| Crystal | Space group | System | Theory | Result |
|---|---|---|---|---|
| Sc3Cu2Zn9 | Immm | - | DFT (r2SCAN) | imaginary part of the dielectric constant due to interband transitions at 3 eV 9.5; imaginary part of the dielectric constant due to interband transitions at 5 eV 8.2 |
| Ti6BSb2 | P-62m | - | DFT-PBEsol | lowest zone-centre optic mode frequency (negative when imaginary) 123.6 cm-1 |
| BaPd | Cmcm | - | DFT (r2SCAN) | mean imaginary relative permittivity ε″ due to interband transitions in the 800–2500 nm range 23.4; mean absorption cross section per unit volume of a small sphere in water at wavelengths from 700 to 1350 nm 7.2 μm² per μm³; mean absorption cross section per unit volume of a small sphere in water at wavelengths from 400 to 700 nm 17.9 μm² per μm³ |
| Ti3NbIr | P-1 | - | DFT (r2SCAN) | mean net atomic charge of Ti from Bader analysis 0.92 e; mean net atomic charge of Nb from Bader analysis -0.31 e; mean net atomic charge of Ir from Bader analysis -2.44 e |
| CdNiC2O6 | R-3 | under biaxial strain of +2% in the (0001) plane | r2SCAN+rVV10 | cell volume per atom 10 A^3/atom |
| orthorhombic Sr2In2O5(100)/cubic SiGe(110) | - | - | r2SCAN+rVV10 | shortest interfacial contact distance 1.63 angstrom |
| Mn4FeSiB2 | I4/mcm | double counting: fixed, kelvin: 600 | r2SCAN+DMFT at 600 K with a fixed double counting | magnetic-ion share of the DMFT DOS at the gap edge where that share is smaller (0 if gapless or if a wide band sets the gap) 0.00 % |
| Ti2CdC MAX phase | - | - | hybrid DFT (HSE06) | electronic DOS in a window of about ±0.2 eV centered on the Fermi energy 0.391 states/eV per atom |
| Zr6BP2 | P-62m | - | DFT (r2SCAN) | ρ × λ (worst axis) 102 ×10⁻¹⁶ Ω m² |
| CaAgSF | P4/nmm | - | DFT (r2SCAN) | convex hull distance ΔE_hull 39 meV per atom; cohesion energy 4.41 eV atom⁻¹; volumetric mass density 4.83 g cm⁻³ |
| Ta4CuB | P4/mcc | - | DFT (r2SCAN) | density of states at the Fermi energy 0.53 per eV per atom |
| C13H9N3O6S2 | P-1 | - | r2SCAN+rVV10 | electron effective mass for density of states calculations 6.2 m_0; effective conduction band density of states (300 K) 3.8e+20 per cm³; CB1–CB2 separation 0.00 eV; mh 37 m_0; mdh* 16 m_0; effective density of states in the valence band at room temperature 1.7e+21 per cm³ |